Calculated properties

ordered MoS0.25Te1.75 in P3m1 (-3% strain along [0001], no Poisson relaxation) was studied in r²SCAN+rVV10, where its lowest q = 0 optical phonon frequency ν_opt (minus sign if imaginary) equals 19.53 cm⁻¹. Within r²SCAN, YRhH3 in Cmcm is found to have an Y 4d electron count per atom (filled states) of 2.0, a band center ε_4d − EF of occupied Y states of -4.01 eV, a Rh 4d electron count per atom (filled states) of 8.3, a band center ε_4d − EF of occupied Rh states of -3.25 eV, a H 1s electron count per atom (filled states) of 1.1 and a band center ε_1s − EF of occupied H states of -6.19 eV. Zr2CuGa3 in Cm was studied in r²SCAN, where its plasma frequency ωp equals 3.28 eV, its √⟨v_F²⟩ equals 4.58 ×10⁵ m/s, its interconnect figure of merit ρλ equals 21.5 ×10⁻¹⁶ Ω m², its min. plasma freq. equals 2.59 eV, its maximum plasma energy ħω_p equals 3.97 eV and its ρλ along the most favorable axis equals 14.9 ×10⁻¹⁶ Ω m². Within r²SCAN, SrCaGaSi in Amm2 is found to have a mean ε2 over 800–2500 nm (interband only, no Drude term) of 7.9. Within r²SCAN, ordered SrIn0.5Ga0.5 in P2_1/m is found to have a stiffness coefficient c44 of 31.2 GPa, a stiffness coefficient c55 of 16.6 GPa, a stiffness coefficient c66 of 28.7 GPa, a stiffness coefficient c15 of 1.5 GPa, a stiffness coefficient c25 of -2.1 GPa and a stiffness coefficient c35 of 4.4 GPa. the Ag7ZnF12(11-20) surface in R-3 (F-terminated, with Ag beneath) was studied in r²SCAN, where its outward displacement of the outermost F atoms relative to the slab centre equals 0.04 angstrom. Within r²SCAN, Dy3Cu2Ga3 in Cmcm is found to have a bulk elastic modulus of 84 GPa. Within r²SCAN+rVV10, Tl3P11 in Cm is found to have a distance to the convex hull of 81 meV per atom, an E_coh of 3.26 eV/atom, a ρ_calc of 4.72 g/cc and an energy of formation including the spin-orbit interaction of 0.050 eV/atom. Mn2IrPt9 in P4/mmm was studied in r²SCAN, where its Mn 3d electron count per atom (filled states) equals 5.5, its band center ε_3d − EF of occupied Mn states equals -2.91 eV, its Ir 5d electron count per atom (filled states) equals 7.9, its band center ε_5d − EF of occupied Ir states equals -3.10 eV, its Pt 5d electron count per atom (filled states) equals 9.0 and its band center ε_5d − EF of occupied Pt states equals -3.57 eV. Within r²SCAN, Pt8Zr33N30 in P-1 is found to have a net magnetic moment μ of 0.00 μB/atom. Ge replacing Sb (Ge_Sb) in Ti2Ni2GaSb in I-42d (growth conditions giving the lowest defect formation energy) was studied in r²SCAN with HSE06 band edges, where its formation energy ΔEf with the Fermi level at the center of the bandgap equals 0.43 eV. Within r²SCAN, Ti3NiZn2 in P4/mmm is found to have a net magnetic moment μ of 0.24 μB/atom.